First-principles data

With r²SCAN, we obtain for ScNiB3 [Cmcm, orthorhombic] a volume of the unit cell of 182.8 Å³ and a number of formula units Z of 4.
With PET-MAD (a learned potential that was trained on r2SCAN), at its own relaxed structure and not DFT's, we obtain for L12 LaPd3 a volume of the unit cell (4 atoms) of 73.96 Å³.
With GGA-PBEsol, we obtain for Ra2ZnTeO6 [Fm-3m, cubic] a volume of the unit cell of 559.9 Å³ and a number of atoms in the cell of 40.
Calculations on Fe [Fm-3m] with MACE-MPA-0 (machine-learned potential) yield a volume of the unit cell of 41.18 Å³ and a number of atoms in the cell of 4.